r2SCAN + spin-orbit coupling run on silver nitrite (space group No. 44), negative charge carriers (e⁻) (remark: The undoped crystal's own electrons and holes change the coefficient by 10 μV/K or more up to 10¹⁸ per cm³ at 900 K, and the second set's often at heavier doping and lower temperature too. Those values hang on the gap, and on giving electrons and holes the same relaxation time. r2SCAN usually makes a gap too narrow. HSE06 gives these bands a gap of 2.65 eV) finished: Seebeck coefficient α for a doping density of 1e+18/cm³ at 600 K = -745 uV/K, Seebeck coefficient α for a doping density of 1e+19/cm³ at 600 K = -547 uV/K, Seebeck coefficient α for a doping density of 1e+20/cm³ at 600 K = -350 uV/K, Seebeck coefficient α for a doping density of 1e+21/cm³ at 600 K = -160 uV/K
r2SCAN + spin-orbit coupling run on GeP2S6 (space group No. 146), holes (remark: The undoped crystal's own electrons and holes change the coefficient by 10 μV/K or more up to 10¹⁸ per cm³ at 900 K, and the second set's often at heavier doping and lower temperature too. Those values hang on the gap, and on giving electrons and holes the same relaxation time. r2SCAN usually makes a gap too narrow. HSE06 gives these bands a gap of 1.79 eV) finished: Seebeck coefficient α for a doping density of 1e+18/cm³ at 600 K = 795 uV/K, Seebeck coefficient α for a doping density of 1e+19/cm³ at 600 K = 597 uV/K, Seebeck coefficient α for a doping density of 1e+20/cm³ at 600 K = 398 uV/K, Seebeck coefficient α for a doping density of 1e+21/cm³ at 600 K = 201 uV/K
r2SCAN + spin-orbit coupling run on Pb2CdO2Cl2 (space group No. 12), negative charge carriers (e⁻) finished: Seebeck coefficient α for a doping density of 1e+18/cm³ at 600 K = -578 uV/K, Seebeck coefficient α for a doping density of 1e+19/cm³ at 600 K = -380 uV/K, Seebeck coefficient α for a doping density of 1e+20/cm³ at 600 K = -191 uV/K, Seebeck coefficient α for a doping density of 1e+21/cm³ at 600 K = -47 uV/K
HSE06 + spin-orbit coupling run on geversite (platinum diantimonide), negative charge carriers (e⁻) finished: Seebeck coefficient α for a doping density of 1e+18/cm³ at 600 K = 107 uV/K, Seebeck coefficient α for a doping density of 1e+19/cm³ at 600 K = 47 uV/K, Seebeck coefficient α for a doping density of 1e+20/cm³ at 600 K = -169 uV/K, Seebeck coefficient α for a doping density of 1e+21/cm³ at 600 K = -74 uV/K
r2SCAN + spin-orbit coupling run on thorium hexaboride (space group No. 221), negative charge carriers (e⁻) (remark: The undoped crystal's own electrons and holes change the coefficient by 10 μV/K or more up to 10²¹ per cm³ at 300 K, up to 10²¹ at 600 K and up to 10²¹ at 900 K, and the second set's often at heavier doping and lower temperature too. Those values hang on the overlap, and on giving electrons and holes the same relaxation time. r2SCAN can close a real gap) finished: Seebeck coefficient α for a doping density of 1e+18/cm³ at 600 K = -2 uV/K, Seebeck coefficient α for a doping density of 1e+19/cm³ at 600 K = -2 uV/K, Seebeck coefficient α for a doping density of 1e+20/cm³ at 600 K = -2 uV/K, Seebeck coefficient α for a doping density of 1e+21/cm³ at 600 K = -1 uV/K
r2SCAN + spin-orbit coupling run on strontium titanate (space group No. 167), holes finished: Seebeck coefficient α for a doping density of 1e+18/cm³ at 600 K = 819 uV/K, Seebeck coefficient α for a doping density of 1e+19/cm³ at 600 K = 620 uV/K, Seebeck coefficient α for a doping density of 1e+20/cm³ at 600 K = 422 uV/K, Seebeck coefficient α for a doping density of 1e+21/cm³ at 600 K = 226 uV/K
HSE06 + spin-orbit coupling run on Rb2KRhF6 (space group Fm-3m), holes (remark: The holes are so heavy that they may hop rather than move in bands, which the calculation assumes) finished: Seebeck coefficient α for a doping density of 1e+18/cm³ at 600 K = 829 uV/K, Seebeck coefficient α for a doping density of 1e+19/cm³ at 600 K = 630 uV/K, Seebeck coefficient α for a doping density of 1e+20/cm³ at 600 K = 432 uV/K, Seebeck coefficient α for a doping density of 1e+21/cm³ at 600 K = 228 uV/K
HSE06 + spin-orbit coupling run on ordered In1.5Ga0.5O3 (space group No. 148), negative charge carriers (e⁻) finished: Seebeck coefficient α for a doping density of 1e+18/cm³ at 600 K = -394 uV/K, Seebeck coefficient α for a doping density of 1e+19/cm³ at 600 K = -205 uV/K, Seebeck coefficient α for a doping density of 1e+20/cm³ at 600 K = -66 uV/K
HSE06 + spin-orbit coupling run on yttrium orthovanadate (space group No. 141), holes finished: Seebeck coefficient α for a doping density of 1e+18/cm³ at 600 K = 811 uV/K, Seebeck coefficient α for a doping density of 1e+19/cm³ at 600 K = 613 uV/K, Seebeck coefficient α for a doping density of 1e+20/cm³ at 600 K = 415 uV/K, Seebeck coefficient α for a doping density of 1e+21/cm³ at 600 K = 228 uV/K
r2SCAN + spin-orbit coupling run on LaSc(BO3)2 (space group No. 148), holes finished: Seebeck coefficient α for a doping density of 1e+18/cm³ at 600 K = 815 uV/K, Seebeck coefficient α for a doping density of 1e+19/cm³ at 600 K = 616 uV/K, Seebeck coefficient α for a doping density of 1e+20/cm³ at 600 K = 419 uV/K, Seebeck coefficient α for a doping density of 1e+21/cm³ at 600 K = 224 uV/K
r2SCAN + spin-orbit coupling run on KBS2 (space group R-3c), holes finished: Seebeck coefficient α for a doping density of 1e+18/cm³ at 600 K = 640 uV/K, Seebeck coefficient α for a doping density of 1e+19/cm³ at 600 K = 442 uV/K, Seebeck coefficient α for a doping density of 1e+20/cm³ at 600 K = 248 uV/K, Seebeck coefficient α for a doping density of 1e+21/cm³ at 600 K = 80 uV/K
HSE06 + spin-orbit coupling run on strontium zirconium oxide Sr2ZrO4 (space group No. 55), holes finished: Seebeck coefficient α for a doping density of 1e+18/cm³ at 600 K = 760 uV/K, Seebeck coefficient α for a doping density of 1e+19/cm³ at 600 K = 562 uV/K, Seebeck coefficient α for a doping density of 1e+20/cm³ at 600 K = 365 uV/K, Seebeck coefficient α for a doping density of 1e+21/cm³ at 600 K = 178 uV/K
r2SCAN + spin-orbit coupling run on sodium tetrafluoroaurate (space group No. 140), holes finished: Seebeck coefficient α for a doping density of 1e+18/cm³ at 600 K = 845 uV/K, Seebeck coefficient α for a doping density of 1e+19/cm³ at 600 K = 646 uV/K, Seebeck coefficient α for a doping density of 1e+20/cm³ at 600 K = 448 uV/K, Seebeck coefficient α for a doping density of 1e+21/cm³ at 600 K = 252 uV/K
r2SCAN + spin-orbit coupling run on alpha-PbO2-type germanium dioxide, negative charge carriers (e⁻) finished: Seebeck coefficient α for a doping density of 1e+18/cm³ at 600 K = -404 uV/K, Seebeck coefficient α for a doping density of 1e+19/cm³ at 600 K = -214 uV/K, Seebeck coefficient α for a doping density of 1e+20/cm³ at 600 K = -71 uV/K
r2SCAN + spin-orbit coupling run on CsCa(CO3)F (space group P-62m), holes (remark: The holes are so heavy that they may hop rather than move in bands, which the calculation assumes) finished: Seebeck coefficient α for a doping density of 1e+18/cm³ at 600 K = 728 uV/K, Seebeck coefficient α for a doping density of 1e+19/cm³ at 600 K = 530 uV/K, Seebeck coefficient α for a doping density of 1e+20/cm³ at 600 K = 330 uV/K, Seebeck coefficient α for a doping density of 1e+21/cm³ at 600 K = 123 uV/K
r2SCAN + spin-orbit coupling run on silver magnesium oxide Ag2MgO4 (space group No. 88), negative charge carriers (e⁻) (remark: The undoped crystal's own electrons and holes change the coefficient by 10 μV/K or more up to 10¹⁸ per cm³ at 900 K, and the second set's often at heavier doping and lower temperature too. Those values hang on the gap, and on giving electrons and holes the same relaxation time. r2SCAN usually makes a gap too narrow) finished: Seebeck coefficient α for a doping density of 1e+18/cm³ at 600 K = -683 uV/K, Seebeck coefficient α for a doping density of 1e+19/cm³ at 600 K = -485 uV/K, Seebeck coefficient α for a doping density of 1e+20/cm³ at 600 K = -291 uV/K, Seebeck coefficient α for a doping density of 1e+21/cm³ at 600 K = -128 uV/K
r2SCAN + spin-orbit coupling run on rock-salt titanium carbide, holes (remark: The undoped crystal's own electrons and holes change the coefficient by 10 μV/K or more up to 10²¹ per cm³ at 300 K, up to 10²¹ at 600 K and up to 10²¹ at 900 K, and the second set's often at heavier doping and lower temperature too. Those values, of which some even have their sign reversed, hang on the overlap, and on giving electrons and holes the same relaxation time. r2SCAN can close a real gap. HSE06 gives these bands no gap) finished: Seebeck coefficient α for a doping density of 1e+18/cm³ at 600 K = -10 uV/K, Seebeck coefficient α for a doping density of 1e+19/cm³ at 600 K = -10 uV/K, Seebeck coefficient α for a doping density of 1e+20/cm³ at 600 K = -10 uV/K, Seebeck coefficient α for a doping density of 1e+21/cm³ at 600 K = -7 uV/K
HSE06 + spin-orbit coupling run on K2SrCr2O8 (space group R-3m), holes finished: Seebeck coefficient α for a doping density of 1e+18/cm³ at 600 K = 755 uV/K, Seebeck coefficient α for a doping density of 1e+19/cm³ at 600 K = 557 uV/K, Seebeck coefficient α for a doping density of 1e+20/cm³ at 600 K = 360 uV/K, Seebeck coefficient α for a doping density of 1e+21/cm³ at 600 K = 175 uV/K
HSE06 + spin-orbit coupling run on sodium lutetium sulfide (space group No. 166), holes finished: Seebeck coefficient α for a doping density of 1e+18/cm³ at 600 K = 629 uV/K, Seebeck coefficient α for a doping density of 1e+19/cm³ at 600 K = 432 uV/K, Seebeck coefficient α for a doping density of 1e+20/cm³ at 600 K = 250 uV/K, Seebeck coefficient α for a doping density of 1e+21/cm³ at 600 K = 119 uV/K
HSE06 + spin-orbit coupling run on ordered ZnSe0.5S0.5 (space group No. 160), negative charge carriers (e⁻) finished: Seebeck coefficient α for a doping density of 1e+18/cm³ at 600 K = -360 uV/K, Seebeck coefficient α for a doping density of 1e+19/cm³ at 600 K = -175 uV/K, Seebeck coefficient α for a doping density of 1e+20/cm³ at 600 K = -54 uV/K
r2SCAN + spin-orbit coupling run on GaAlO3 (space group Pna21), holes (remark: The holes are so heavy that they may hop rather than move in bands, which the calculation assumes) finished: Seebeck coefficient α for a doping density of 1e+18/cm³ at 600 K = 834 uV/K, Seebeck coefficient α for a doping density of 1e+19/cm³ at 600 K = 636 uV/K, Seebeck coefficient α for a doping density of 1e+20/cm³ at 600 K = 438 uV/K, Seebeck coefficient α for a doping density of 1e+21/cm³ at 600 K = 238 uV/K
r2SCAN + spin-orbit coupling run on calcium rhodium boride Ca3Rh8B6 (space group No. 69), holes (remark: The undoped crystal's own electrons and holes change the coefficient by 10 μV/K or more up to 10²¹ per cm³ at 300 K, up to 10²¹ at 600 K and up to 10²¹ at 900 K, and the second set's often at heavier doping and lower temperature too. Those values, of which some even have their sign reversed, hang on the overlap, and on giving electrons and holes the same relaxation time. r2SCAN can close a real gap) finished: Seebeck coefficient α for a doping density of 1e+18/cm³ at 600 K = -1 uV/K, Seebeck coefficient α for a doping density of 1e+19/cm³ at 600 K = -1 uV/K, Seebeck coefficient α for a doping density of 1e+20/cm³ at 600 K = -1 uV/K, Seebeck coefficient α for a doping density of 1e+21/cm³ at 600 K = -4 uV/K
r2SCAN + spin-orbit coupling run on samarium fluoride (space group No. 62), holes (remark: The holes are so heavy that they may hop rather than move in bands, which the calculation assumes) finished: Seebeck coefficient α for a doping density of 1e+18/cm³ at 600 K = 896 uV/K, Seebeck coefficient α for a doping density of 1e+19/cm³ at 600 K = 698 uV/K, Seebeck coefficient α for a doping density of 1e+20/cm³ at 600 K = 499 uV/K, Seebeck coefficient α for a doping density of 1e+21/cm³ at 600 K = 301 uV/K
r2SCAN + spin-orbit coupling run on ZnAl4As4Se (space group No. 160), negative charge carriers (e⁻) finished: Seebeck coefficient α for a doping density of 1e+18/cm³ at 600 K = -564 uV/K, Seebeck coefficient α for a doping density of 1e+19/cm³ at 600 K = -367 uV/K, Seebeck coefficient α for a doping density of 1e+20/cm³ at 600 K = -181 uV/K, Seebeck coefficient α for a doping density of 1e+21/cm³ at 600 K = -49 uV/K
r2SCAN + spin-orbit coupling run on ZnGaAlTeSe3 (space group P1), electrons finished: Seebeck coefficient α for a doping density of 1e+18/cm³ at 600 K = -544 uV/K, Seebeck coefficient α for a doping density of 1e+19/cm³ at 600 K = -350 uV/K, Seebeck coefficient α for a doping density of 1e+20/cm³ at 600 K = -180 uV/K, Seebeck coefficient α for a doping density of 1e+21/cm³ at 600 K = -78 uV/K
HSE06 + spin-orbit coupling run on beryllium selenide (space group No. 136), negative charge carriers (e⁻) finished: Seebeck coefficient α for a doping density of 1e+18/cm³ at 600 K = -538 uV/K, Seebeck coefficient α for a doping density of 1e+19/cm³ at 600 K = -341 uV/K, Seebeck coefficient α for a doping density of 1e+20/cm³ at 600 K = -158 uV/K, Seebeck coefficient α for a doping density of 1e+21/cm³ at 600 K = -61 uV/K
r2SCAN + spin-orbit coupling run on BaBi2O6 (space group Fddd), electrons finished: Seebeck coefficient α for a doping density of 1e+18/cm³ at 600 K = -489 uV/K, Seebeck coefficient α for a doping density of 1e+19/cm³ at 600 K = -294 uV/K, Seebeck coefficient α for a doping density of 1e+20/cm³ at 600 K = -123 uV/K